First-principles data

Mn4As6S3 (R3m)
functional: DFT-r2SCAN
formation energy per atom: -0.38 eV per atom

Cu$_{10}$InSn (C2/m)
functional: MACE-MPA-0 (machine-learned potential)
formation energy per atom: 0.02 eV per atom

FeB-type titanium monoboride
functional: DFT (LDA)
remark: doubtful: it includes the strain energy of another functional's geometry
formation energy per atom: -0.91 eV per atom
measured: formation enthalpy -160.25 kJ/mol (298 K)

tetragonal dimagnesium cobalt pentahydride
functional: DFT-r2SCAN
formation energy per atom: -0.30 eV per atom
measured: formation enthalpy -215 kJ/mol

CaCuAgSi$_{2}$ (I-4m2)
functional: DFT-r2SCAN
formation energy per atom: -0.33 eV per atom

Mg$_{4}$(BH$_{4}$)(BO$_{3}$)$_{2}$F (P2)
functional: r2SCAN+rVV10
formation energy per atom: -2.11 eV per atom

WFe5Ir6 (Immm)
functional: DFT-r2SCAN
formation energy per atom: -0.18 eV per atom

Tl2Ba2S3 (C2/m)
functional: r2SCAN+rVV10
formation energy per atom: -1.50 eV per atom

InGaS$_{2}$Se (Cm)
functional: DFT-PBEsol
formation energy per atom: -0.57 eV per atom

Zn$_{2}$Sn$_{3}$O$_{8}$ (C2/m)
functional: DFT-r2SCAN
formation energy per atom: -1.69 eV per atom

CrTiO$_{3}$(OH) (Pmc2$_{1}$)
functional: r2SCAN+U
formation energy per atom: -2.50 eV per atom

Ca$_{6}$Ag$_{2}$Al (Fmmm)
functional: DFT-r2SCAN
formation energy per atom: -0.19 eV per atom